r²SCAN gives As₂Ba₂Cd₂O (I4/mmm) a calculated density of 6.093 g/cc, an average distance from each atom to its closest neighbor of 2.634 Å, a lattice parameter a of 4.677 Å, a lattice parameter c of 16.58 Å and a mean Cd-site bond distance (CN = 2) of 2.339 Å. r²SCAN+rVV10 predicts that NiS₃TeV (P3m1) has a calculated density of 4.96 g/cc, a formation energy ΔE_cp relative to the most competing phases of 122 meV/atom, an E_coh of 4.20 eV atom⁻¹ and a DOS(E_F) of 0.58 per eV per atom. r²SCAN gives As₄Ga₃Li₃O₁₂ (P2₁2₁2) a calculated density of 3.76 g/cc, a formation energy ΔE_cp relative to the most competing phases of 43 meV/atom and an E_coh of 4.45 eV atom⁻¹. r²SCAN predicts that Rh₃Si₅Y₂ (C2/c) has a calculated density of 6.40 g/cc, a formation energy ΔE_cp relative to the most competing phases of -25 meV/atom, an E_coh of 5.82 eV atom⁻¹ and a DOS(E_F) of 0.38 per eV per atom. r²SCAN+rVV10 predicts that a-Ti₀.₇₅Si₀.₁₃W₀.₁₂O₂.₁₂ (remark: a learned potential made the glass) has a mass density (ρ) of 4.037 g/cc, a Young's modulus of elasticity of 85.878 GPa, an average cation coordination of 5.151, a mean nearest-neighbour bond distance of 1.887 Å and an E_form of -3.068 eV atom⁻¹. r²SCAN predicts that Cu2ZnO4 (I41/amd) has a calculated density of 5.57 g/cc, a formation energy ΔE_cp relative to the most competing phases of 36 meV/atom and an E_coh of 3.84 eV atom⁻¹. r²SCAN+rVV10 predicts that a-Se₀.₃₇S₀.₂₉Ge₀.₁₈In₀.₁₆ (remark: a learned potential made the glass) has a mass density (ρ) of 4.18 g/cc. HSE06 gives AgCdGaSSe₂ (P1) a calculated density of 5.249 g/cc, an average distance from each atom to its closest neighbor of 2.412 Å, a lattice parameter a of 7.162 Å, a lattice parameter b of 7.170 Å, a lattice parameter c of 7.284 Å and a mean Cd-site bond distance (CN = 4) of 2.611 Å. r²SCAN gives CaGaSb₂ (P2₁/m) a calculated density of 5.43 g/cc, a formation energy ΔE_cp relative to the most competing phases of 152 meV/atom, an E_coh of 3.02 eV atom⁻¹ and a DOS(E_F) of 0.34 per eV per atom. r²SCAN+rVV10 gives amorphous zirconium lanthanum magnesium hafnium oxynitride (La/(Zr+La+Mg+Hf) = 0.31, Mg/(Zr+La+Mg+Hf) = 0.24, Hf/(Zr+La+Mg+Hf) = 0.11, N/(N+O) = 0.12) (remark: a learned potential made the glass) a mass density (ρ) of 5.829 g/cc, a Young's modulus of elasticity of 114.363 GPa, an average cation coordination of 5.959, a mean nearest-neighbour bond distance of 2.240 Å and an E_form of -3.280 eV atom⁻¹. r²SCAN+rVV10 predicts that Ga3AlN4 (Cmc21) has a calculated density of 5.48 g/cc, a formation energy ΔE_cp relative to the most competing phases of 3 meV/atom and an E_coh of 4.95 eV atom⁻¹. r²SCAN gives Zr3TiN (P21/m) a calculated density of 6.14 g/cc, a formation energy ΔE_cp relative to the most competing phases of 132 meV/atom, an E_coh of 6.03 eV atom⁻¹ and a DOS(E_F) of 0.90 per eV per atom. a learned potential gives amorphous Ge40Si11Se32.8Te16.2 a mass density (ρ) of 4.494 g/cc, an atomic density of 34.39 atoms/nm³ and a ⟨r⟩ of 3.057. r²SCAN predicts that GaMg (I4₁/a) has a calculated density of 4.12 g/cc, a formation energy ΔE_cp relative to the most competing phases of 8 meV/atom, an E_coh of 2.44 eV atom⁻¹ and a DOS(E_F) of 0.31 per eV per atom. r²SCAN+U predicts that stoiberite (Cu₅O₁₀V₂) has a calculated density of 4.84 g/cc and a formation energy ΔE_cp relative to the most competing phases of 15 meV/atom. As measured, it has a density of 5 g/cm³ (stoiberite). r²SCAN gives IrPtSc₂ (P4/mmm) a calculated density of 11.57 g/cc, a formation energy ΔE_cp relative to the most competing phases of 13 meV/atom, an E_coh of 6.42 eV atom⁻¹ and a DOS(E_F) of 0.41 per eV per atom. r²SCAN+rVV10 predicts that a-Zr₀.₄₇Al₀.₃₁Hf₀.₁₁Y₀.₁₁O₁.₇₉ (remark: a learned potential made the glass) has a mass density (ρ) of 5.37 g/cc. r²SCAN+D3(BJ) gives Nb₂SSeTe₂ (P3m1) (P3m1 atomic arrangement with 4% mixed pairs) a calculated density of 6.397 g/cc, an average distance from each atom to its closest neighbor of 2.639 Å, a lattice parameter a of 3.529 Å and a lattice parameter c of 26.57 Å. HSEsol gives Al₅C₂₀N₄PSi₁₈ (P1) a calculated density of 3.28 g/cc and a formation energy ΔE_cp relative to the most competing phases of 49 meV/atom. r²SCAN+rVV10 predicts that gallium phosphide has a calculated density of 4.16 g/cc, a formation energy ΔE_cp relative to the most competing phases of -438 meV/atom and an E_coh of 3.80 eV atom⁻¹. As measured, it has a density of 4.13 g/cm³ (theoretical density) and a cohesive energy of 174 kcal/mol, or 3.77 eV per atom (zincblende). r²SCAN+rVV10 predicts that petzite Ag₃AuTe₂ has a calculated density of 9.25 g/cc, a formation energy ΔE_cp relative to the most competing phases of 2 meV/atom and an E_coh of 3.13 eV atom⁻¹. As measured, it has a density of 9.22 g/cm³ (petzite, X-ray density). r²SCAN gives Ag₃Ba₂Sn₆ (P6̄2m) a calculated density of 6.96 g/cc. r²SCAN predicts that Mg₁₃Pt₂ (P1̄) has a calculated density of 3.72 g/cc, a formation energy ΔE_cp relative to the most competing phases of 42 meV/atom, an E_coh of 2.53 eV atom⁻¹ and a DOS(E_F) of 0.34 per eV per atom. r²SCAN+rVV10 gives ZrSn2N4 (Imma) a calculated density of 6.85 g/cc, a formation energy ΔE_cp relative to the most competing phases of 84 meV/atom and an E_coh of 5.14 eV atom⁻¹.